Calculated properties

1. Hf2Ir5Pt in Pbam: r2SCAN mean Bader basin volume (Hf) 10.9 Å³, mean Bader basin volume (Ir) 16.9 Å³, mean Bader basin volume (Pt) 17.2 Å³
2. Sc5Te2 in Cmcm: r2SCAN mean Bader basin volume (Sc) 16.6 Å³, mean Bader basin volume (Te) 38.3 Å³
3. TiVO3 in R3c: r2SCAN+U mean Bader basin volume (Ti) 7.2 Å³, mean Bader basin volume (V) 9.0 Å³, mean Bader basin volume (O) 12.0 Å³
4. MgCr2S4 in Fd-3m: r2SCAN mean Bader basin volume (Mg) 6.4 Å³, mean Bader basin volume (Cr) 9.8 Å³, mean Bader basin volume (S) 26.5 Å³
5. NbNi15Cu4 in P4/mmm: r2SCAN mean Bader basin volume (Nb) 11.8 Å³, mean Bader basin volume (Ni) 11.0 Å³, mean Bader basin volume (Cu) 10.6 Å³
6. Ca2RuPt3Si4 in P-4m2: r2SCAN mean Bader basin volume (Ca) 12.7 Å³, mean Bader basin volume (Ru) 19.8 Å³, mean Bader basin volume (Pt) 25.3 Å³, mean Bader basin volume (Si) 12.5 Å³
7. Sr3Cu2O4I2 in I4/mmm: r2SCAN+U+rVV10 mean Bader basin volume (Sr) 16.4 Å³, mean Bader basin volume (Cu) 11.5 Å³, mean Bader basin volume (O) 12.8 Å³, mean Bader basin volume (I) 44.0 Å³
8. TiNb14Cr in Cmmm: r2SCAN mean Bader basin volume (Ti) 12.0 Å³, mean Bader basin volume (Nb) 18.2 Å³, mean Bader basin volume (Cr) 16.2 Å³
9. C8H18Cl3FeN2O6 in C2: r2SCAN+U+rVV10 mean Bader basin volume (N) 8.8 Å³, mean Bader basin volume (H) 4.3 Å³, mean Bader basin volume (Fe) 8.1 Å³, mean Bader basin volume (C) 7.2 Å³, mean Bader basin volume (O) 16.1 Å³, mean Bader basin volume (Cl) 33.5 Å³
10. Sr2Ni2Sn2N in C2/m: r2SCAN mean Bader basin volume (Sr) 19.6 Å³, mean Bader basin volume (Ni) 18.0 Å³, mean Bader basin volume (Sn) 30.9 Å³, mean Bader basin volume (N) 14.6 Å³
11. DyBCO (Dy-123): r2SCAN mean Bader basin volume (Ba) 21.8 Å³, mean Bader basin volume (Dy) 12.7 Å³, mean Bader basin volume (Cu) 10.4 Å³, mean Bader basin volume (O) 12.1 Å³
12. CaV2Al20 in Fd-3m: r2SCAN mean Bader basin volume (Ca) 13.0 Å³, mean Bader basin volume (V) 15.0 Å³, mean Bader basin volume (Al) 16.6 Å³